Ge2N2O [Cmc21] | GGA-PBEsol | volume of the unit cell (20 atoms) 277.0 Å³
VTiGe2Si2 [F222] | PET-OMat-S (machine-learned potential) | volume of the unit cell 347.0 Å³ | number of formula units Z 4
LaSi2 [P6/mmm] | GGA-PBEsol | volume of the unit cell (Z = 1) 62.80 Å³
Sn2GeSi [I-42d] | BEEF-vdW | volume of the unit cell 470.7 Å³ | number of formula units Z 4
Ti3Zn [Pm-3m] | PET-OMat-S (machine-learned potential) | volume of the unit cell (Z = 1) 64.93 Å³
KBaCrF6 [F-43m] | r2SCAN+U | volume of the unit cell 535.0 Å³ | number of formula units Z 4 | volume per atom 14.86 Å³
La2IrPtAs2 [P-3m1] | r²SCAN | volume of the unit cell (12 atoms) 268.8 Å³
AlInGa4PAs5 [Pmm2] | GGA-PBEsol | volume of the unit cell (12 atoms) 277.3 Å³
RbInO2 [R3m] | optB86b-vdW | volume of the unit cell (hexagonal axes, Z = 3) 188.5 Å³
rocksalt GaP [Fm-3m] | r²SCAN | volume of the unit cell 134.1 Å³ | number of formula units Z 4 | volume per atom 16.76 Å³
CdMnS2 [Cm] | PET-OMat-S (machine-learned potential) | volume of the unit cell 384.6 Å³ | number of atoms in the cell 16
LaAgCdP2 [P3m1] | PET-OMat-S (machine-learned potential) | volume of the unit cell (Z = 1) 113.5 Å³
Hf2TiS6 [C2/m] | PBE+D3(BJ) | volume of the unit cell (Z = 2) 369.4 Å³
ZrIrCuAl [F-43m] | DFT-LDA | volume of the unit cell (Z = 4) 240.8 Å³
Na4Ti11O24 [P21/m] | r2SCAN+rVV10 | volume of the unit cell (78 atoms) 985.1 Å³
NbS2Cl2 [C2/m] | r2SCAN+D3 | volume of the unit cell (Z = 4) 432.4 Å³
ordered Ba0.5Sr0.5ZrO3 [Amm2] | GGA-PBE | volume of the unit cell (20 atoms) 294.2 Å³
Bi3SbO2Te4 [Cm] | MACE-MPA-0+D3(BJ) (machine-learned potential) | volume of the unit cell 562.4 Å³ | number of formula units Z 2
TlMn2Se4 [P2/m] | r2SCAN+rVV10 | volume of the unit cell (7 atoms) 176.2 Å³
CoMnV4O12 [C2] | r2SCAN+U | volume of the unit cell (Z = 2) 493.2 Å³ | volume per atom 13.70 Å³
K2PbSiTe4 [C2/m] | MACE-MPA-0 (machine-learned potential) | volume of the unit cell 544.8 Å³ | number of atoms in the cell 16 | volume per atom 34.05 Å³
Gd2Pt6H [R3m] | r²SCAN | volume of the unit cell (hexagonal axes, Z = 3) 431.7 Å³ | volume per atom 15.99 Å³
BeGeN2 [Pna21] | r²SCAN | volume of the unit cell 295.4 Å³ | number of formula units Z 8 | volume per atom 9.230 Å³
Ti6AlGa2N3 [C2/c] | r²SCAN | volume of the unit cell 624.0 Å³ | number of atoms in the cell 48